First-principles data

| formula | symmetry | system | method | remark | result |
|---|---|---|---|---|---|
| (100) orthorhombic GeY surface | Pnma, #62 | 15.8 Å thick | r2SCAN | - | density of states within about 0.2 eV of the Fermi level 0.582 states/eV per atom |
| tetragonal Ag3GaTe4 | I-42m, #121 | - | HSE06 | - | density of states within about 0.2 eV of the Fermi level 0.584 states/eV per atom |
| tetragonal CoPt2Zr | I4/mmm, #139 | - | v2-sregTM | - | density of states within about 0.2 eV of the Fermi level 0.453 states/eV per atom; mean Fermi velocity 4.398 10⁵ m/s; spin polarisation near the Fermi level -15.37 %; largest spin moment on one atom 1.707 μB |
| tetragonal MoPtW2 | P4/mmm, #123 | - | MS2 | - | density of states within about 0.2 eV of the Fermi level 0.777 states/eV per atom |
| Sr2NiCuP2 | P-6m2 | - | HSE06 | - | density of states within about 0.2 eV of the Fermi level 0.184 states/eV per atom; shear modulus (Hill average) 42.64 GPa; Young's modulus (Hill average) 107.6 GPa; elastic constant C11 146.8 GPa; elastic constant C12 66.82 GPa; elastic constant C13 35.23 GPa |
| Sn3Te | P4/mmm | - | r2SCAN | doubtful | density of states within about 0.2 eV of the Fermi level 0.446 states/eV per atom; mean Fermi velocity 8.206 10⁵ m/s |
| TiWCoAl6 | P2 | - | PBEsol | - | density of states within about 0.2 eV of the Fermi level 0.645 states/eV per atom |
| hexagonal GaMgPd2 | P6_3/mmc, #194 | - | LDA | - | density of states within about 0.2 eV of the Fermi level 0.413 states/eV per atom |
| tetragonal Al2HfV | P4/mmm, #123 | - | r2SCAN+SOC | - | density of states within about 0.2 eV of the Fermi level 0.587 states/eV per atom; mean Fermi velocity 3.887 10⁵ m/s |
| IrO3 | P6322 | - | PBEsol+SOC | - | density of states within about 0.2 eV of the Fermi level 0.629 states/eV per atom |
| rhombohedral ordered In0.75Ga0.25P0.25Sb0.75 | R3m, #160 | - | r2SCAN | - | density of states within about 0.2 eV of the Fermi level 0.030 states/eV per atom |
| (110) tetragonal ordered Zr0.6Ti0.4N surface | I4/mmm, #139 | 8.9 Å thick | HSE06 | - | density of states within about 0.2 eV of the Fermi level 0.301 states/eV per atom |